DFT results

tetragonal WNi₉Al₂ [P4/mmm, No. 123]; r2SCAN meta-GGA; E_hull 0.0 meV/atom; cohesion energy 5.07 eV per atom; N(EF) 0.24 per eV per atom; band-structure Sommerfeld coefficient γ_band 6.7 mJ/(mol K²); density 9.50 g/cm3; heat of formation with spin-orbit effects included -0.312 eV per atom
tetragonal BaAu₄Al₈Ge [P4mm, No. 99]; r2SCAN meta-GGA; E_hull 0.0 meV/atom; cohesion energy 3.98 eV per atom; N(EF) 0.27 per eV per atom; band-structure Sommerfeld coefficient γ_band 8.8 mJ/(mol K²); density 7.36 g/cm3; heat of formation with spin-orbit effects included -0.563 eV per atom
orthorhombic Y₃Pd [Pnma, No. 62]; r2SCAN meta-GGA; E_hull 0.0 meV/atom; cohesion energy 4.60 eV per atom; N(EF) 0.92 per eV per atom; band-structure Sommerfeld coefficient γ_band 8.72 mJ/(mol K²); density 5.48 g/cm3
hexagonal Hf₃RhIrCuAl₃ [P6̄, No. 174]; r2SCAN meta-GGA; E_hull 8 meV/atom; cohesion energy 5.94 eV per atom; N(EF) 0.24 per eV per atom; band-structure Sommerfeld coefficient γ_band 5.04 mJ/(mol K²); density 10.82 g/cm3; heat of formation with spin-orbit effects included -0.795 eV per atom
CoRh6Ir5 [Immm]; r2SCAN meta-GGA; E_hull 25 meV/atom; cohesion energy 6.09 eV per atom; N(EF) 1.06 per eV per atom; band-structure Sommerfeld coefficient γ_band 30.0 mJ/(mol K²); density 16.5 g/cm3; heat of formation with spin-orbit effects included -0.015 eV per atom
Remeika phase Y₃Co₄Ge₁₃; r2SCAN meta-GGA; E_hull 74 meV/atom; cohesion energy 4.40 eV per atom; N(EF) 0.29 per eV per atom; band-structure Sommerfeld coefficient γ_band 13.8 mJ/(mol K²); density 7.23 g/cm3
tetragonal Y₂Pt₉In [P4/mmm, No. 123]; r2SCAN meta-GGA; E_hull 4 meV/atom; cohesion energy 6.00 eV per atom; N(EF) 0.73 per eV per atom; band-structure Sommerfeld coefficient γ_band 20.8 mJ/(mol K²); density 16.82 g/cm3; heat of formation with spin-orbit effects included -0.805 eV per atom
monoclinic EuWF₆ [C2/m, No. 12]; r2SCAN+U; E_hull 46 meV/atom; N(EF) 0.78 per eV per atom; band-structure Sommerfeld coefficient γ_band 14.64 mJ/(mol K²); density 4.63 g/cm3; total DOS at the Fermi energy calculated with SOC 0.86 per eV per atom
orthorhombic La₃Pd₂Al₉ [Immm, No. 71]; r2SCAN meta-GGA; E_hull 45 meV/atom; cohesion energy 4.37 eV per atom; N(EF) 0.33 per eV per atom; band-structure Sommerfeld coefficient γ_band 11.1 mJ/(mol K²); density 5.07 g/cm3
IrPt [P4/nmm]; r2SCAN meta-GGA; E_hull 15 meV/atom; cohesion energy 6.39 eV per atom; N(EF) 0.95 per eV per atom; band-structure Sommerfeld coefficient γ_band 4.48 mJ/(mol K²); density 21.78 g/cm3; heat of formation with spin-orbit effects included 0.021 eV per atom
triclinic CsTlSb [P1̄, No. 2]; r2SCAN+rVV10; E_hull 34 meV/atom; cohesion energy 2.36 eV per atom; N(EF) 0.02 per eV per atom; band-structure Sommerfeld coefficient γ_band 0.18 mJ/(mol K²); density 6.18 g/cm3; heat of formation with spin-orbit effects included -0.386 eV per atom
SrMgRh [Pnma]; r2SCAN meta-GGA; E_hull 33 meV/atom; cohesion energy 3.29 eV per atom; N(EF) 0.44 per eV per atom; band-structure Sommerfeld coefficient γ_band 3.09 mJ/(mol K²); density 5.10 g/cm3
orthorhombic Cu₂HfGe [Cmcm, No. 63]; r2SCAN meta-GGA; E_hull 93 meV/atom; cohesion energy 4.83 eV per atom; N(EF) 0.31 per eV per atom; band-structure Sommerfeld coefficient γ_band 2.92 mJ/(mol K²); density 10.6 g/cm3; heat of formation with spin-orbit effects included -0.317 eV per atom
tetragonal ZrPt₂ [I4/mmm, No. 139]; r2SCAN meta-GGA; E_hull 74 meV/atom; cohesion energy 6.76 eV per atom; N(EF) 0.50 per eV per atom; band-structure Sommerfeld coefficient γ_band 3.51 mJ/(mol K²); density 15.25 g/cm3; heat of formation with spin-orbit effects included -1.040 eV per atom
orthorhombic Ti₄In [Immm, No. 71]; r2SCAN meta-GGA; E_hull 46 meV/atom; cohesion energy 4.34 eV per atom; N(EF) 0.66 per eV per atom; band-structure Sommerfeld coefficient γ_band 7.85 mJ/(mol K²); density 5.57 g/cm3
tetragonal La₂ScIr₄Ge₃ [P4̄m2, No. 115]; r2SCAN meta-GGA; E_hull 18 meV/atom; cohesion energy 6.13 eV per atom; N(EF) 0.50 per eV per atom; band-structure Sommerfeld coefficient γ_band 11.8 mJ/(mol K²); density 11.31 g/cm3; heat of formation with spin-orbit effects included -0.918 eV per atom